formula; symmetry; case; method; result
WRu2Pt; P4/mmm; 99Ru Mössbauer spectrum; DFT-r2SCAN; "Ru Mössbauer isomer shift with respect to ruthenium metal -0.12 mm/s; nuclear quadrupole coupling constant of ruthenium 0.17 mm/s; electric field gradient (EFG) Vzz at ruthenium nuclei 2.18 ×10²¹ V/m²; EFG asymmetry (Ru) 0.27"
monoclinic SrGePN3; P21, monoclinic; -; DFT-r2SCAN; "crystallographic density Dx 4.49 g/cc; decomposition energy ΔEd (compound minus competing phases) 68 meV per atom; cohesive energy (E_coh) 4.72 eV atom⁻¹"
hexagonal NdRh3Si2; P6/mmm, hexagonal; -; DFT-r2SCAN; B0 185 GPa
Ca2ScHfBi4; P2/m; -; r2SCAN+rVV10; product of resistivity and electron mean free path along the least favourable axis 72.6 ×10⁻¹⁶ Ω m²